HSE06 run on intermetallic Hf3RhCo2Al3 in P-62m (remark: doubtful: it relaxed to a cell whose proportions differ from the given one's by over 8%) finished: cell volume per atom = 15.7 Å^3/atom